DFT results

Crystal & Symmetry & Theory & Result \\
\hline
Al$_3$Co & Imm2, no. 44 & MACE-MPA-0 (machine-learned potential) & volume of the conventional unit cell (8 atoms) 110.2 Å³; volume per atom 13.77 Å³ \\
GeAsO$_3$ & Fm$\bar{3}$m, no. 225 & PBEsol & volume of the conventional unit cell (40 atoms) 461.2 Å³; volume per atom 11.53 Å³ \\
chalcopyrite copper gallium sulfide & - & BEEF-vdW & volume of the conventional unit cell 313.6 Å³; number of atoms in the cell 16 \\
YGa2 & I41/amd & r2SCAN & volume of the conventional unit cell (12 atoms) 250.3 Å³; volume per atom 20.86 Å³ \\
Pd$_8$InGa$_2$ & C2/m, no. 12 & r2SCAN & volume of the conventional unit cell 335.3 Å³; number of atoms in the cell 22; volume per atom 15.24 Å³ \\
ZrIn3 & I4/mmm & PET-MAD-S 1.6 (machine-learned potential) & volume of the conventional unit cell 177.1 Å³; number of atoms in the cell 8; volume per atom 22.14 Å³ \\
Ba$_3$SSe$_2$ & Immm, no. 71 & PBEsol & volume of the conventional unit cell (12 atoms) 407.7 Å³ \\
Hf2TiGeC4 & P3m1 & HSE06 & volume of the conventional unit cell 113.2 Å³; number of formula units Z 1 \\
Ba$_2$AgMg$_4$Al$_3$ & P$\bar{4}$m2, no. 115 & r2SCAN & volume of the conventional unit cell 276.0 Å³; number of atoms in the cell 10 \\
body-centered cubic strontium & - & PET-OMAD-S (machine-learned potential) & volume of the conventional unit cell 102.1 Å³; number of atoms in the cell 2 \\
TiCu$_2$Ag & P4mm, no. 99 & PBEsol & volume of the conventional unit cell 55.38 Å³; number of atoms in the cell 4; volume per atom 13.85 Å³ \\
Ca$_3$W$_2$O$_9$ & R$\bar{3}$c, no. 167 & HSE06 & volume of the conventional unit cell (hexagonal axes, Z = 6) 1010 Å³ \\
TaVSe$_5$ & I4mm, no. 107 & PBE & volume of the conventional unit cell 531.2 Å³; number of formula units Z 2 \\
potassium tetrahydridozincate & Fddd, no. 70 & r²SCAN+rVV10 & volume of the conventional unit cell (Z = 8) 962.6 Å³ \\
TiCoNiZn & I$\bar{4}$m2, no. 119 & r2SCAN & volume of the conventional unit cell (Z = 2) 96.60 Å³ \\
CsLi2Cl3 & Immm & HSE06 & volume of the conventional unit cell 296.2 Å³; number of atoms in the cell 12; volume per atom 24.69 Å³ \\
CdHgAsBr & R3m, no. 160 & PBEsol & volume of the conventional unit cell (hexagonal axes) 370.1 Å³; number of formula units Z 3 \\
rock-salt PbTe & Fm-3m & r²SCAN+rVV10 & volume of the conventional unit cell 273.5 Å³; number of formula units Z 4 \\
Cu$_2$PuCl$_8$ & P$\bar{1}$, no. 2 & r²SCAN+rVV10 & volume of the conventional unit cell (Z = 1) 270.9 Å³; volume per atom 24.63 Å³ \\
PdBe$_{12}$ & I4/mmm, no. 139 & r2SCAN & volume of the conventional unit cell (26 atoms) 220.2 Å³ \\
sodium tantalate & R3c, no. 161 & r²SCAN+rVV10 & volume of the conventional unit cell (hexagonal axes) 351.9 Å³; number of atoms in the cell 30; volume per atom 11.73 Å³ \\
Hf$_4$Cu$_3$Sb & I4/mmm, no. 139 & r2SCAN & volume of the conventional unit cell (Z = 4) 627.5 Å³ \\
PbCdIn$_2$I$_6$ & R3, no. 146 & r²SCAN+rVV10 & volume of the conventional unit cell (hexagonal axes, Z = 3) 1252 Å³ \\
SrIrSi & P4/nmm & PBEsol & volume of the conventional unit cell (Z = 2) 138.8 Å³ \\
Zr$_2$Ni$_8$AgGa & R3m, no. 160 & PBE & volume of the conventional unit cell (hexagonal axes, Z = 3) 476.4 Å³ \\
TlPb2BiO4 & Cmm2 & r²SCAN+rVV10 & volume of the conventional unit cell (Z = 2) 317.9 Å³; volume per atom 19.87 Å³ \\
titanium ditelluride & Cm, no. 8 & SCAN+rVV10 & volume of the conventional unit cell (Z = 2) 167.5 Å³ \\
YCoTiI$_7$ & P$\bar{3}$, no. 147 & r²SCAN+U+rVV10 & volume of the conventional unit cell 2170 Å³; number of atoms in the cell 60 \\
WAlO$_4$ & P2$_1$/c, no. 14 & r2SCAN & volume of the conventional unit cell 121.7 Å³; number of atoms in the cell 12 \\
La$_2$HfN$_3$Cl & P4/nmm, no. 129 & PBE & volume of the conventional unit cell (14 atoms) 250.3 Å³; volume per atom 17.88 Å³ \\
Gd$_2$Fe$_2$SiC & Immm, no. 71 & r2SCAN & volume of the conventional unit cell 211.7 Å³; number of atoms in the cell 12; volume per atom 17.64 Å³ \\
cadmium selenide & P3$_1$21, no. 152 & BLYP & volume of the conventional unit cell (6 atoms) 166.0 Å³ \\